Calculated properties

monoclinic ZrO2 [P21/c], Mg on Zr's site next to N on O's site / PBE0 (remark: the host may rearrange around N_O(+3)) / association energy (energy cost of separating the pair) for Mg_Zr^0 + N_O^3+ ⇌ (Mg_Zr-N_O)^3+ 3.41 eV / association energy (energy cost of separating the pair) for Mg_Zr^2- + N_O^3+ ⇌ (Mg_Zr-N_O)^+ 2.58 eV
calcium disulfide [I4/mcm] / DFT-r2SCAN / ratio of bulk to shear moduli (K/G) 1.59 / longitudinal sound velocity 6.34 km s⁻¹ / transverse acoustic velocity 3.71 km s⁻¹ / average sound velocity 4.12 km s⁻¹ / ΘD 444 K / κL,min 1.0 W/mK
Na4GeS4 [P-421c] / DFT-r2SCAN / effective mass of electrons in the (001) plane 0.78 mₑ / electron m* (∥ c) 0.85 mₑ
cubic PrMg2(111) grown on cubic Cu2O(111) / r2SCAN+rVV10 / minimum distance across the interface d_min 2.26 Å / interface dipole -0.86 eV
Al9Co3Y2 [Cmcm], (110) surface plane, top layer Al, then YCo2Al5 / DFT-r2SCAN / change in distance of the outermost Al atoms from the slab midplane on relaxation -0.04 Å
Ru2SrBaGe2 [P4mm] / DFT-r2SCAN / density of states at the Fermi energy 0.38 per eV per atom
ZnRb2SbH [P21/m], 121Sb Mössbauer spectroscopy / r2SCAN+rVV10 / Sb Mössbauer shift δ (w.r.t. InSb) 1.06 mm/s / electric quadrupole interaction parameter eQV_zz for antimony -5.10 mm/s / main component Vzz of the EFG tensor at Sb 11.6 ×10²¹ V/m² / quadrupole asymmetry parameter for antimony 0.35
ZnMgO2 [P-4m2] / PET-OMAD-S (machine-learned potential) / C44 65.50 GPa / VRH Poisson's ratio 0.353 / longitudinal wave velocity of the polycrystalline aggregate 6.596 km s⁻¹ / polycrystalline transverse sound velocity 3.147 km s⁻¹ / Debye temperature ΘD from the average sound velocity 462.0 K
dicalcium ferrite [Pnma] / r2SCAN+U / shear modulus 60.2 GPa / elastic modulus (E) 158 GPa / Poisson's ratio 0.31 / mass density 4.03 g/cm3 / modulus of hydrostatic compression 137 GPa / elastic anisotropy (universal index) 0.06; vs observed: density 3.98 g/cm³
ZrWS3Se [P3m1] / r2SCAN+rVV10 / calculated VBM–CBM gap 0.0 eV
Al2CaBa2Ge2 [Immm] / DFT-r2SCAN / unscreened Drude plasma energy 2.10 eV / lowest unscreened intraband plasma energy over electric-field directions 0.71 eV / lowest plasmon energy 10.77 eV / solar absorptivity of the opaque material 57 % / visible light transmittance of a 10 nm film 28 % / hyperbolic bandwidth 0.22 eV
SnCaNa2As2 [Pmc21], 119Sn Mössbauer spectroscopy / r2SCAN+rVV10 / Sn isomer shift relative to CaSnO3 or SnO2 2.35 mm/s / quadrupolar splitting for Sn 1.19 mm/s / main component Vzz of the EFG tensor at Sn -14.1 ×10²¹ V/m² / quadrupole asymmetry parameter for tin 0.32
CrSiSe3 [R-3] / DFT-HSE06 / calculated single-layer band gap 2.14 eV
Li4Ca3Si2N6 [C2/m], at 300 K / DFT-r2SCAN / wavenumber below which vibrational modes carry 50% of the heat current 104 cm⁻¹ / wavenumber below which vibrational modes carry 90% of the heat current 370 cm⁻¹
NiNbB2 [Pnma] / DFT-r2SCAN / unscreened Drude plasma energy 3.73 eV / lowest unscreened intraband plasma energy over electric-field directions 3.65 eV / lowest plasmon energy 22.66 eV / solar absorptivity of the opaque material 46 % / visible light transmittance of a 10 nm film 23 % / hyperbolic bandwidth 0.00 eV
TiAlN2 [P4/mmm] / DFT-r2SCAN / density of states at the Fermi energy 0.25 per eV per atom